* Pb2Tl2S3 (C2/m), biaxially strained by -2% in the (001) plane: r2SCAN+rVV10 distance from thallium to the furthest atom in its first coordination sphere 3.264 Å, strain perpendicular to the (001) plane 1.876 %